Calculated properties

monoclinic MnZr2Se4 [C2/m] by r²SCAN → plasma frequency 2.39 eV, Fermi velocity v_F (rms) 4.05 ×10⁵ m/s, product of resistivity and mean free path 36.9 ×10⁻¹⁶ Ω m², minimum unscreened plasma frequency 1.55 eV, plasma frequency along the direction where it is highest 3.02 eV, ρλ product along the best axis 22.9 ×10⁻¹⁶ Ω m²
triclinic MnGa3O6 [P1] by r2SCAN+U → E_form -2.1 eV/atom
MoRhPd4 [P2/m] by r²SCAN → magnetic moment per atom 0.0 μ_B/atom
tetragonal Mg2SnO4 [P4_122], (001) surface plane, terminated by a half layer of Mg over MgSnO4 by r²SCAN → filled surface-state position with respect to the VB maximum 0.59 eV, mean tensile surface stress (τ_11 + τ_22)/2 0.6 N/m
orthorhombic Zn2TiTe4 [Pnnm] by r2SCAN+rVV10 → mass per unit volume 5.90 g/cm³, decomposition energy (negative if stable) 47 meV per atom, E_coh per atom 3.23 eV/atom, electronic DOS g(E_F) 0.18 per eV per atom
orthorhombic KAlB14 [Imma] by r2SCAN + spin-orbit coupling → magnitude of the valence-band spin splitting 0.00 meV, α (VB spin splitting) 0.00 eV Å, conduction band spin-splitting energy 0.00 meV, linear spin-splitting coefficient of the conduction band 0.00 eV Å
CrB-type YSi [Cmcm], ε_[100] = -1.6%, uniaxial by r²SCAN → longest Si–X distance (X = first-shell neighbor) 2.503 angstrom, average transverse strain 0.401 %
B2 YMg by GGA-PBEsol → elastic stiffness coefficient c33 52.6 GPa, elastic stiffness coefficient c44 39.8 GPa, elastic stiffness coefficient c66 39.8 GPa [expt.: C44 39 GPa]
orthorhombic Sr4Fe4O11 [Cmmm] by r2SCAN+U → bulk/shear modulus ratio 1.80, longitudinal sound velocity 6.96 km s⁻¹, transverse wave speed c_T 3.93 km s⁻¹, average elastic wave velocity v_m 4.37 km s⁻¹, Debye temp. 565 K, theoretical minimum κ_L 1.6 W/(m K)
Zr2Fe2Cu [C2/c] by HSE → E_form 0.5 eV/atom
tetragonal Pd7AgGe2 [I4/mmm] by r²SCAN → nearest-neighbour Pd–Ge distance 2.46 angstrom, nearest-neighbour Pd–Ag distance 2.84 angstrom, smallest palladium–palladium separation d_min 2.84 angstrom
MgZnPbSnS4 [P2/m] by GGA-PBEsol (remark: doubtful: the cell and its end members may not have kept one structure) → ΔH_mix relative to Mg2PbSnS4 (P2/m) and Zn2PbSnS4 (P2/m) 6.409 meV per atom